DFT results

Zn₃₆Nd₆Ba₁₁Na (Imm2, #44) was studied in DFT-r2SCAN, where its unit cell volume equals 2709 Å³, its number of atoms in the cell equals 108 and its volume per atom equals 25.08 Å³.